DFT results

## Zn3BeO4 in Cm
HSE06 results
cell volume V: 168.6 Å³
number of atoms in the cell: 16

## MgHgSnPbP4 in I-4
PET-MAD-S 1.6 (machine-learned potential) results
cell volume V (16 atoms): 416.3 Å³

## Rb3LaF6 in C2/m
r²SCAN results
cell volume V: 454.2 Å³
number of atoms in the cell: 20

## FeSiO3 orthopyroxene
r2SCANh results
cell volume V (80 atoms): 872.8 Å³
volume per atom: 10.91 Å³

## BiSb3O6 in P4332
r2SCAN+rVV10 results
cell volume V (Z = 8): 1365 Å³
volume per atom: 17.06 Å³

## SrRhGa in P4/nmm
HISS results
cell volume V (6 atoms): 145.6 Å³
volume per atom: 24.26 Å³

## Sc6WO12 in R-3
PBEsol results
cell volume V (hexagonal axes): 637.1 Å³
number of formula units Z: 3
volume per atom: 11.18 Å³

## NaICl4 in C2/c
r2SCAN+rVV10 results
cell volume V: 708.7 Å³
number of formula units Z: 4

## YNi2B2C in I4/mmm
PBEsol results
cell volume V: 126.6 Å³
number of formula units Z: 2

## Ti2Ru in Cmcm
OFR2 results
cell volume V: 179.7 Å³
number of atoms in the cell: 12

## MnFe2Cd in P4/mmm
HSE06 results
cell volume V (Z = 1): 62.77 Å³

## Zr6RuZn5 in Cmmm
r²SCAN results
cell volume V (24 atoms): 436.3 Å³

## KCNS in Pbcm
LDA results
cell volume V (16 atoms): 296.9 Å³

## KLuS2 in P63/mmc
r²SCAN results
cell volume V: 200.2 Å³
number of formula units Z: 2

## LaAu2Ge2 in I4/mmm
optB88-vdW results
cell volume V (10 atoms): 214.4 Å³
volume per atom: 21.44 Å³

## Gd3Ag3Si2Ge in P-62m
PBEsol results
cell volume V: 179.4 Å³
number of formula units Z: 1

## UHf2O6 in C2/m
r²SCAN results
cell volume V (Z = 2): 252.3 Å³
volume per atom: 14.01 Å³

## 1T-GeI2
r2SCAN+rVV10 results
cell volume V (3 atoms): 106.5 Å³

## alpha-SrAl2O4
PBEsol results
cell volume V (28 atoms): 381.4 Å³
volume per atom: 13.62 Å³

## Cd2SeSO8 in Amm2
PBEsol results
cell volume V (Z = 2): 330.7 Å³

## SnZrTe3 in R3m
SevenNet-l3i5 (machine-learned potential) results
cell volume V (hexagonal axes, Z = 3): 563.0 Å³

## YPt2Pd in Cmmm
r²SCAN results
cell volume V: 137.5 Å³
number of formula units Z: 2

## CrAlB in Cmcm
r²SCAN results
cell volume V (12 atoms): 121.4 Å³

## Ti6CuRu2Zn3 in Cmmm
HSEsol results
cell volume V: 346.4 Å³
number of atoms in the cell: 24

## CSe2 in Pa-3
HSE06+D3 results
cell volume V (Z = 4): 414.1 Å³

## DyMnGe in Pnma
r²SCAN results
cell volume V (12 atoms): 236.9 Å³
volume per atom: 19.74 Å³

## Nb2NiSi2 in Immm
SCAN results
cell volume V: 141.2 Å³
number of formula units Z: 2
volume per atom: 14.12 Å³

## B2Al4N3Sb3 in P3m1
r2SCAN+rVV10 results
cell volume V (12 atoms): 191.6 Å³
volume per atom: 15.97 Å³

## In8TeS2Se5 in Pm
r2SCAN+D3(BJ) results
cell volume V: 474.2 Å³
number of atoms in the cell: 16
volume per atom: 29.63 Å³

## PtCu2In in I-4m2
HSE06 results
cell volume V (Z = 2): 119.0 Å³
volume per atom: 14.88 Å³

## Pb3Ag2Zn2P4 in P-3m1
PBEsol results
cell volume V (Z = 1): 232.5 Å³
volume per atom: 21.13 Å³

## NiTl7OF in P-3m1
r²SCAN results
cell volume V: 484.0 Å³
number of formula units Z: 2